the RPA on formation and cohesion (on r2SCAN's orbitals) predicts that Ge3Te4 [R-3m] has an E_f (RPA) of 0.03 eV atom⁻¹ and a RPA atomization energy per atom of 2.90 eV atom⁻¹. the RPA on formation and cohesion (on r2SCAN's orbitals) gives CuS2 (copper disulfide) [C2/m] an E_f (RPA) of -0.14 eV atom⁻¹ and a RPA atomization energy per atom of 3.05 eV atom⁻¹.